CuSe2Br (P21/c) | r2SCAN+rVV10 | rms displacement u_rms of Cu along [100] at T = 298 K 0.115 Å | rms displacement u_rms of Cu along [010] at T = 298 K 0.144 Å | rms thermal displacement of Cu atoms parallel to c at 298 K 0.169 Å | rms displacement u_rms of Se along [100] at T = 298 K 0.116 Å | rms displacement u_rms of Se along [010] at T = 298 K 0.133 Å | rms thermal displacement of Se atoms parallel to c at 298 K 0.148 Å
CaCoSi4O10 (Ccce) | r2SCAN+U | rms displacement u_rms of Ca along [100] at T = 298 K 0.095 Å | rms displacement u_rms of Ca along [010] at T = 298 K 0.094 Å | rms thermal displacement of Ca atoms parallel to c at 298 K 0.097 Å | rms displacement u_rms of Co along [100] at T = 298 K 0.074 Å | rms displacement u_rms of Co along [010] at T = 298 K 0.072 Å | rms thermal displacement of Co atoms parallel to c at 298 K 0.109 Å
C2H12ClNNa2O8P2 (P2_1/m) | r2SCAN+rVV10 | rms displacement u_rms of Cl along [100] at T = 298 K 0.117 Å | rms displacement u_rms of Cl along [010] at T = 298 K 0.137 Å | rms thermal displacement of Cl atoms parallel to c at 298 K 0.164 Å
YZr2F11 (Ibam) | r²SCAN | rms displacement u_rms of Y along [100] at T = 298 K 0.069 Å | rms displacement u_rms of Y along [010] at T = 298 K 0.066 Å | rms thermal displacement of Y atoms parallel to c at 298 K 0.066 Å | rms displacement u_rms of Zr along [100] at T = 298 K 0.054 Å | rms displacement u_rms of Zr along [010] at T = 298 K 0.058 Å | rms thermal displacement of Zr atoms parallel to c at 298 K 0.079 Å
Ca2SnTe3 (Immm) | r2SCAN+rVV10 | rms displacement u_rms of Ca along [100] at T = 298 K 0.109 Å | rms displacement u_rms of Ca along [010] at T = 298 K 0.113 Å | rms thermal displacement of Ca atoms parallel to c at 298 K 0.111 Å | rms displacement u_rms of Sn along [100] at T = 298 K 0.128 Å | rms displacement u_rms of Sn along [010] at T = 298 K 0.138 Å | rms thermal displacement of Sn atoms parallel to c at 298 K 0.129 Å
Sr2Pd2Al (Fdd2) | r²SCAN | rms displacement u_rms of Al along [100] at T = 298 K 0.103 Å | rms displacement u_rms of Al along [010] at T = 298 K 0.098 Å | rms thermal displacement of Al atoms parallel to c at 298 K 0.114 Å
Th(NO3)2(OH)2·2H2O (C2/c) | r2SCAN+rVV10 | rms displacement u_rms of Th along [100] at T = 298 K 0.095 Å | rms displacement u_rms of Th along [010] at T = 298 K 0.087 Å | rms thermal displacement of Th atoms parallel to c at 298 K 0.091 Å | rms displacement u_rms of N along [100] at T = 298 K 0.100 Å | rms displacement u_rms of N along [010] at T = 298 K 0.112 Å | rms thermal displacement of N atoms parallel to c at 298 K 0.119 Å
orthorhombic CsPbBr3 | r2SCAN+rVV10 | rms displacement u_rms of Br along [100] at T = 298 K 0.161 Å | rms displacement u_rms of Br along [010] at T = 298 K 0.163 Å | rms thermal displacement of Br atoms parallel to c at 298 K 0.164 Å
TlHoSe2 (R-3m) | r2SCAN+rVV10 | rms thermal displacement of Tl atoms parallel to c at 298 K 0.149 Å | rms displacement of Tl perpendicular to c at 298 K 0.147 Å | rms thermal displacement of Ho atoms parallel to c at 298 K 0.103 Å | rms displacement of Ho perpendicular to c at 298 K 0.088 Å | rms thermal displacement of Se atoms parallel to c at 298 K 0.098 Å | rms displacement of Se perpendicular to c at 298 K 0.095 Å
Na3BO3 (P21/c) | r²SCAN | rms displacement u_rms of Na along [100] at T = 298 K 0.107 Å | rms displacement u_rms of Na along [010] at T = 298 K 0.114 Å | rms thermal displacement of Na atoms parallel to c at 298 K 0.119 Å | rms displacement u_rms of B along [100] at T = 298 K 0.086 Å | rms displacement u_rms of B along [010] at T = 298 K 0.089 Å | rms thermal displacement of B atoms parallel to c at 298 K 0.091 Å
PbHfS3 (Pnma) | r2SCAN+rVV10 | rms displacement u_rms of S along [100] at T = 298 K 0.111 Å | rms displacement u_rms of S along [010] at T = 298 K 0.090 Å | rms thermal displacement of S atoms parallel to c at 298 K 0.096 Å
YTiO3 (Cc) | r2SCAN+U | rms displacement u_rms of O along [100] at T = 298 K 0.075 Å | rms displacement u_rms of O along [010] at T = 298 K 0.077 Å | rms thermal displacement of O atoms parallel to c at 298 K 0.072 Å
NaZnSiO3(OH) (P2_12_12_1) | r²SCAN | rms displacement u_rms of O along [100] at T = 298 K 0.106 Å | rms displacement u_rms of O along [010] at T = 298 K 0.102 Å | rms thermal displacement of O atoms parallel to c at 298 K 0.108 Å
AgCr3O8 (C2/m) | r2SCAN+U | rms displacement u_rms of Ag along [100] at T = 298 K 0.111 Å | rms displacement u_rms of Ag along [010] at T = 298 K 0.140 Å | rms thermal displacement of Ag atoms parallel to c at 298 K 0.095 Å | rms displacement u_rms of Cr along [100] at T = 298 K 0.077 Å | rms displacement u_rms of Cr along [010] at T = 298 K 0.078 Å | rms thermal displacement of Cr atoms parallel to c at 298 K 0.085 Å
C4H10N2O10Zn (C2/c) | r2SCAN+rVV10 | rms displacement u_rms of O along [100] at T = 298 K 0.163 Å | rms displacement u_rms of O along [010] at T = 298 K 0.191 Å | rms thermal displacement of O atoms parallel to c at 298 K 0.170 Å
Gd3NbO7 (Pnma) | r²SCAN | rms displacement u_rms of Gd along [100] at T = 298 K 0.068 Å | rms displacement u_rms of Gd along [010] at T = 298 K 0.068 Å | rms thermal displacement of Gd atoms parallel to c at 298 K 0.077 Å | rms displacement u_rms of Nb along [100] at T = 298 K 0.057 Å | rms displacement u_rms of Nb along [010] at T = 298 K 0.059 Å | rms thermal displacement of Nb atoms parallel to c at 298 K 0.071 Å
SrIr2B2 (Fddd) | r²SCAN | rms displacement u_rms of Sr along [100] at T = 298 K 0.078 Å | rms displacement u_rms of Sr along [010] at T = 298 K 0.072 Å | rms thermal displacement of Sr atoms parallel to c at 298 K 0.095 Å | rms displacement u_rms of Ir along [100] at T = 298 K 0.060 Å | rms displacement u_rms of Ir along [010] at T = 298 K 0.056 Å | rms thermal displacement of Ir atoms parallel to c at 298 K 0.058 Å
NaMnSb (P4/nmm) | r²SCAN | rms thermal displacement of Na atoms parallel to c at 298 K 0.142 Å | rms displacement of Na perpendicular to c at 298 K 0.152 Å | rms thermal displacement of Mn atoms parallel to c at 298 K 0.111 Å | rms displacement of Mn perpendicular to c at 298 K 0.109 Å | rms thermal displacement of Sb atoms parallel to c at 298 K 0.106 Å | rms displacement of Sb perpendicular to c at 298 K 0.104 Å
CaAg2V4O12 (P4/nbm) | r²SCAN | rms thermal displacement of O atoms parallel to c at 298 K 0.112 Å | rms displacement of O perpendicular to c at 298 K 0.114 Å
Ba3InCl3F6 (P6_3/m) | r²SCAN | rms thermal displacement of F atoms parallel to c at 298 K 0.117 Å | rms displacement of F perpendicular to c at 298 K 0.119 Å
TlFeSe2 (C2/m) | r2SCAN+rVV10 | rms displacement u_rms of Tl along [100] at T = 298 K 0.206 Å | rms displacement u_rms of Tl along [010] at T = 298 K 0.230 Å | rms thermal displacement of Tl atoms parallel to c at 298 K 0.240 Å | rms displacement u_rms of Fe along [100] at T = 298 K 0.141 Å | rms displacement u_rms of Fe along [010] at T = 298 K 0.108 Å | rms thermal displacement of Fe atoms parallel to c at 298 K 0.146 Å
Ag4TeO5 (I4/m) | r²SCAN | rms thermal displacement of Ag atoms parallel to c at 298 K 0.119 Å | rms displacement of Ag perpendicular to c at 298 K 0.120 Å | rms thermal displacement of Te atoms parallel to c at 298 K 0.059 Å | rms displacement of Te perpendicular to c at 298 K 0.082 Å | rms thermal displacement of O atoms parallel to c at 298 K 0.112 Å | rms displacement of O perpendicular to c at 298 K 0.132 Å
InGa7O12 (P-1) | r²SCAN | rms displacement u_rms of O along [100] at T = 298 K 0.075 Å | rms displacement u_rms of O along [010] at T = 298 K 0.075 Å | rms thermal displacement of O atoms parallel to c at 298 K 0.073 Å
GdP5 (P2_1/m) | r²SCAN | rms displacement u_rms of Gd along [100] at T = 298 K 0.090 Å | rms displacement u_rms of Gd along [010] at T = 298 K 0.077 Å | rms thermal displacement of Gd atoms parallel to c at 298 K 0.075 Å | rms displacement u_rms of P along [100] at T = 298 K 0.089 Å | rms displacement u_rms of P along [010] at T = 298 K 0.083 Å | rms thermal displacement of P atoms parallel to c at 298 K 0.084 Å
Sc2S3-type Lu2Se3 | r2SCAN+rVV10 | rms displacement u_rms of Lu along [100] at T = 298 K 0.092 Å | rms displacement u_rms of Lu along [010] at T = 298 K 0.088 Å | rms thermal displacement of Lu atoms parallel to c at 298 K 0.087 Å | rms displacement u_rms of Se along [100] at T = 298 K 0.090 Å | rms displacement u_rms of Se along [010] at T = 298 K 0.088 Å | rms thermal displacement of Se atoms parallel to c at 298 K 0.090 Å
anti-CdCl2-type Cs2O | r2SCAN+rVV10 | rms thermal displacement of Cs atoms parallel to c at 298 K 0.173 Å | rms displacement of Cs perpendicular to c at 298 K 0.168 Å | rms thermal displacement of O atoms parallel to c at 298 K 0.245 Å | rms displacement of O perpendicular to c at 298 K 0.162 Å
RbBO2 (R-3c) | r²SCAN | rms thermal displacement of Rb atoms parallel to c at 298 K 0.151 Å | rms displacement of Rb perpendicular to c at 298 K 0.134 Å | rms thermal displacement of B atoms parallel to c at 298 K 0.151 Å | rms displacement of B perpendicular to c at 298 K 0.107 Å | rms thermal displacement of O atoms parallel to c at 298 K 0.189 Å | rms displacement of O perpendicular to c at 298 K 0.113 Å
Sc4TiN5 (I4/mmm) | r²SCAN | rms thermal displacement of Sc atoms parallel to c at 298 K 0.055 Å | rms displacement of Sc perpendicular to c at 298 K 0.053 Å | rms thermal displacement of Ti atoms parallel to c at 298 K 0.053 Å | rms displacement of Ti perpendicular to c at 298 K 0.073 Å | rms thermal displacement of N atoms parallel to c at 298 K 0.060 Å | rms displacement of N perpendicular to c at 298 K 0.060 Å
SrTiGeO5 (P2_1/c) | r²SCAN | rms displacement u_rms of Ge along [100] at T = 298 K 0.062 Å | rms displacement u_rms of Ge along [010] at T = 298 K 0.061 Å | rms thermal displacement of Ge atoms parallel to c at 298 K 0.069 Å | rms displacement u_rms of O along [100] at T = 298 K 0.089 Å | rms displacement u_rms of O along [010] at T = 298 K 0.080 Å | rms thermal displacement of O atoms parallel to c at 298 K 0.092 Å
MnCo6Al5 (Cmmm) | r²SCAN | rms displacement u_rms of Al along [100] at T = 298 K 0.064 Å | rms displacement u_rms of Al along [010] at T = 298 K 0.064 Å | rms thermal displacement of Al atoms parallel to c at 298 K 0.062 Å
SrBiO2Br (Cmcm) | r²SCAN | rms displacement u_rms of Sr along [100] at T = 298 K 0.097 Å | rms displacement u_rms of Sr along [010] at T = 298 K 0.108 Å | rms thermal displacement of Sr atoms parallel to c at 298 K 0.096 Å | rms displacement u_rms of Bi along [100] at T = 298 K 0.093 Å | rms displacement u_rms of Bi along [010] at T = 298 K 0.097 Å | rms thermal displacement of Bi atoms parallel to c at 298 K 0.079 Å
K2Na3P3O10 (C2/c) | r²SCAN | rms displacement u_rms of K along [100] at T = 298 K 0.112 Å | rms displacement u_rms of K along [010] at T = 298 K 0.109 Å | rms thermal displacement of K atoms parallel to c at 298 K 0.176 Å | rms displacement u_rms of Na along [100] at T = 298 K 0.132 Å | rms displacement u_rms of Na along [010] at T = 298 K 0.126 Å | rms thermal displacement of Na atoms parallel to c at 298 K 0.123 Å